crystal; symmetry; method; result
HgAlSbSe; R3m; vdW-DF-cx; "volume of the unit cell (hexagonal axes) 354.4 Å³; number of formula units Z 3"
trigonal Nb₃Se₂Te₄; P3m1; LDA; "volume of the unit cell (9 atoms) 215.0 Å³; volume per atom 23.89 Å³"
tetragonal TiMo₃Sn₂; P4/mmm; r2SCAN; "volume of the unit cell 107.3 Å³; number of atoms in the cell 6; volume per atom 17.88 Å³"
tetragonal LiCu₂AlP₂; P-4m2; r2SCAN; "volume of the unit cell 86.76 Å³; number of formula units Z 1"
hexagonal CoNbSe₄; P-6m2; vdW-DF-C09; "volume of the unit cell (6 atoms) 116.9 Å³; volume per atom 19.49 Å³"
rhombohedral EuOCl; R-3m; HISS; "volume of the unit cell (hexagonal axes) 394.0 Å³; number of formula units Z 6"
monoclinic Y₃RuSe; P2₁/m; r2SCAN+rVV10; volume of the unit cell (10 atoms) 259.6 Å³
ZnAl2GeN4; I-42m; r2SCAN; "volume of the unit cell 174.2 Å³; number of atoms in the cell 16"
trigonal ThCu₂Sb₂; P-3m1; PBEsol; "volume of the unit cell (Z = 1) 113.5 Å³; volume per atom 22.69 Å³"
monoclinic Mg₃Se₂S; Pm; r2SCAN; "volume of the unit cell 299.1 Å³; number of formula units Z 2"
HfSSe; P3m1; PET-MAD-S 1.6+D3(BJ) (machine-learned potential); "volume of the unit cell 70.89 Å³; number of formula units Z 1"
tetragonal MgZnO₂; P4/mmm; PBEsol; "volume of the unit cell 38.25 Å³; number of formula units Z 1"